{"formula": "rhombohedral Al-Ag compound AlAg", "sg": "R-3m, No. 166", "xc": "PBEsol", "unit cell volume (hexagonal axes, 6 atoms) [Å³]": 97.23}
{"formula": "monoclinic manganese tin oxide (Mn₂Sn₂O₅)", "sg": "P2₁/c, No. 14", "xc": "r²SCAN+U+rVV10", "unit cell volume (Z = 4) [Å³]": 490.0}
{"formula": "monoclinic strontium tungsten oxide (Sr₅W₃O₁₄)", "sg": "Cc, No. 9", "xc": "r2SCAN", "unit cell volume [Å³]": 1263, "number of formula units Z": 4}
{"formula": "rhombohedral Au-Sn compound AuSn₂", "sg": "R-3m, No. 166", "xc": "HSE06", "remark": "doubtful", "unit cell volume (hexagonal axes, 9 atoms) [Å³]": 227.1, "volume per atom [Å³]": 25.24}